Simulation summary

Calculations on WS2 (Pmn21, #31) with r²SCAN+D3(BJ) yield a conventional cell volume of 220.2 Å³ and a number of formula units Z of 4.

With PBEsol, we obtain for SnSiS4 (I-4, #82) a conventional cell volume of 294.6 Å³, a number of atoms in the cell of 12 and a volume per atom of 24.55 Å³.

With PET-MAD-S 1.6 (machine-learned potential), we obtain for defect chalcopyrite CdIn2Te4 (I-4) a conventional cell volume (Z = 2) of 507.0 Å³.

Calculations on Ca3Zn2As4 (C2/m, #12) with LDA yield a conventional cell volume (Z = 2) of 372.1 Å³.

Calculations on kagome CsTi3Bi5 with PBEsol, at 300 K with vibrations, on the crystal relaxed again in that yield a conventional cell volume (Z = 1) of 274.1 Å³ and a volume per atom of 30.46 Å³.

With r²SCAN, we obtain for Nb6Mo5Co (Immm) a conventional cell volume (Z = 2) of 390.8 Å³ and a volume per atom of 16.28 Å³.

Calculations on Ba4SbTe2I (I4/mmm, #139) with r²SCAN yield a conventional cell volume of 716.1 Å³, a number of formula units Z of 2 and a volume per atom of 44.75 Å³.

Calculations on MgCoTe3 (P21, #4) with r²SCAN+rVV10 yield a conventional cell volume of 1071 Å³ and a number of atoms in the cell of 40.

With r²SCAN, we obtain for LaCu3Ni4O12 (Im-3) a conventional cell volume (40 atoms) of 376.0 Å³.

Calculations on Cd5ZnS3Se3 (P3m1, #156) with r²SCAN yield a conventional cell volume of 313.7 Å³ and a number of formula units Z of 1.

With r²SCAN+rVV10, we obtain for Mg(BF4)2 (C2/m, #12) a conventional cell volume (Z = 2) of 242.2 Å³ and a volume per atom of 11.01 Å³.

With r²SCAN, we obtain for Ag2AuSb (I4/mmm, #139) a conventional cell volume (Z = 2) of 155.3 Å³.

With PBEsol+D3(BJ), we obtain for wurtzite ZnS a conventional cell volume of 76.28 Å³ and a number of atoms in the cell of 4.

Calculations on cubic Hf3N4 (I-43d, #220) with r²SCAN yield a conventional cell volume (28 atoms) of 301.8 Å³.

With r²SCAN, we obtain for CoRu3 (P-6m2, #187) a conventional cell volume of 51.76 Å³ and a number of atoms in the cell of 4.

Calculations on Hg2C (Fm-3m, #225) with PBEsol yield a conventional cell volume of 208.9 Å³ and a number of formula units Z of 4.

Calculations on vacancy-ordered double perovskite Cs2ZrBr6 with r²SCAN yield a conventional cell volume (Z = 4) of 1328 Å³.

With r²SCAN+rVV10, we obtain for Ra3V2S8 (R-3m, #166) a conventional cell volume (hexagonal axes) of 1056 Å³ and a number of formula units Z of 3.

With PET-MAD-S 1.6 (machine-learned potential), we obtain for Ba2Zr2N3F3 (P4mm, #99) a conventional cell volume (Z = 1) of 166.8 Å³ and a volume per atom of 16.68 Å³.

With r²SCAN+rVV10, we obtain for PbSnBr4 (P2/m, #10) a conventional cell volume of 206.6 Å³, a number of atoms in the cell of 6 and a volume per atom of 34.44 Å³.

Calculations on NaYCd2Te2Se2 (R-3m, #166) with r²SCAN+rVV10 yield a conventional cell volume (hexagonal axes) of 725.8 Å³ and a number of atoms in the cell of 24.

With r²SCAN+U, we obtain for Al19CrO30 (P1, #1) a conventional cell volume (Z = 1) of 428.0 Å³.

With PET-OMat-S (machine-learned potential), we obtain for DyAgPb (P63mc, #186) a conventional cell volume (6 atoms) of 151.1 Å³ and a volume per atom of 25.18 Å³.

With PET-OMAD-S (machine-learned potential), we obtain for WZ InP a conventional cell volume (4 atoms) of 101.7 Å³.

Calculations on Be4FePb (F-43m, #216) with r²SCAN yield a conventional cell volume of 255.1 Å³, a number of atoms in the cell of 24 and a volume per atom of 10.63 Å³.

Calculations on MgIr2In (Fm-3m, #225) with r²SCAN yield a conventional cell volume of 252.5 Å³ and a number of formula units Z of 4.

With PET-OMat-S (machine-learned potential), we obtain for chalcopyrite CuInS2 (I-42d, #122) a conventional cell volume of 347.6 Å³ and a number of formula units Z of 4.

With PBEsol, we obtain for RuAs (Pnma) a conventional cell volume (8 atoms) of 119.3 Å³.

Calculations on Mo3RuCN (C2, #5) with PET-OMat-S (machine-learned potential) yield a conventional cell volume of 145.8 Å³ and a number of formula units Z of 2.

With LDA, we obtain for SrSi2 (P4332, #212) a conventional cell volume (Z = 4) of 265.1 Å³.

Calculations on CaSnPbTe3 (Imm2) with PET-OMAD-S (machine-learned potential) yield a conventional cell volume (Z = 2) of 386.9 Å³.

With PET-OMAD-S (machine-learned potential), we obtain for TaNbGe2Si2 (Cm, #8) a conventional cell volume of 182.3 Å³ and a number of atoms in the cell of 12.